Calculated properties

- Cu₂MnSnTe₂S₂ [C2, no. 5]: DFT-r2SCAN nearest neighbours (Cu–S) 2.29 Å, nearest neighbours (Mn–S) 2.42 Å, nearest neighbours (Sn–S) 2.49 Å, nearest neighbours (Cu–Te) 2.60 Å